Calculated properties

## Mg3AgIn (space group Pm-3m)
r2SCAN results
average atomic basin volume of magnesium from Bader analysis: 8.2 Å^3
average atomic basin volume of silver from Bader analysis: 39.0 Å^3
average atomic basin volume of indium from Bader analysis: 41.7 Å^3

## Ni$_2$Ca$_2$Si (space group C2/c, No. 15)
r2SCAN results
average atomic basin volume of calcium from Bader analysis: 14.1 Å^3
average atomic basin volume of nickel from Bader analysis: 20.9 Å^3
average atomic basin volume of silicon from Bader analysis: 22.8 Å^3

## GaZn$_2$Au$_6$ (space group C2/m, No. 12)
r2SCAN results
average atomic basin volume of gold from Bader analysis: 19.2 Å^3
average atomic basin volume of zinc from Bader analysis: 11.6 Å^3
average atomic basin volume of gallium from Bader analysis: 12.3 Å^3

## ZnKP (space group P$\bar{6}$m2, No. 187)
r²SCAN+rVV10 results
average atomic basin volume of potassium from Bader analysis: 21.3 Å^3
average atomic basin volume of zinc from Bader analysis: 18.5 Å^3
average atomic basin volume of phosphorus from Bader analysis: 31.7 Å^3

## PdNa$_2$H$_6$ (space group Fm$\bar{3}$m, No. 225)
r2SCAN results
average atomic basin volume of sodium from Bader analysis: 9.3 Å^3
average atomic basin volume of palladium from Bader analysis: 18.2 Å^3
average atomic basin volume of hydrogen from Bader analysis: 9.8 Å^3

## Ru$_2$WV (space group P4/mmm, No. 123)
r2SCAN results
average atomic basin volume of vanadium from Bader analysis: 8.6 Å^3
average atomic basin volume of tungsten from Bader analysis: 15.1 Å^3
average atomic basin volume of ruthenium from Bader analysis: 16.3 Å^3

## Tm₂NiSn₆ (space group Cmmm)
r2SCAN results
average atomic basin volume of thulium from Bader analysis: 17.3 Å^3
average atomic basin volume of nickel from Bader analysis: 15.0 Å^3
average atomic basin volume of tin from Bader analysis: 27.1 Å^3

## CrTl$_2$LiCl$_6$ (space group P$\bar{3}$m1, No. 164)
r²SCAN+U+rVV10 results
average atomic basin volume of lithium from Bader analysis: 3.3 Å^3
average atomic basin volume of thallium from Bader analysis: 30.5 Å^3
average atomic basin volume of chromium from Bader analysis: 8.9 Å^3
average atomic basin volume of chlorine from Bader analysis: 27.4 Å^3

## PbBa$_4$TeBr$_2$ (space group P2/m, No. 10)
r²SCAN+rVV10 results
average atomic basin volume of barium from Bader analysis: 31.7 Å^3
average atomic basin volume of lead from Bader analysis: 61.2 Å^3
average atomic basin volume of tellurium from Bader analysis: 56.0 Å^3
average atomic basin volume of bromine from Bader analysis: 43.9 Å^3

## SrBiSe3 (space group P212121)
r²SCAN+rVV10 results
average atomic basin volume of strontium from Bader analysis: 19.1 Å^3
average atomic basin volume of bismuth from Bader analysis: 24.7 Å^3
average atomic basin volume of selenium from Bader analysis: 32.1 Å^3

## Sc5VN6 (space group C2/m)
r2SCAN results
average atomic basin volume of scandium from Bader analysis: 8.5 Å^3
average atomic basin volume of vanadium from Bader analysis: 8.5 Å^3
average atomic basin volume of nitrogen from Bader analysis: 13.3 Å^3

## AlPd$_6$W (space group P4/mmm, No. 123)
r2SCAN results
average atomic basin volume of tungsten from Bader analysis: 13.9 Å^3
average atomic basin volume of palladium from Bader analysis: 15.9 Å^3
average atomic basin volume of aluminum from Bader analysis: 8.1 Å^3